Computed values

When cubic BaCl2 in Fm-3m is calculated with DFT-PBEsol, the cell volume (Z = 4) is 380.4 Å³.
When SrCaMg₄Zn₂Sn₂ in Amm2, No. 38 is calculated with PET-MAD-S 1.6 (machine-learned potential), the cell volume is 503.1 Å³ and the number of formula units Z is 2.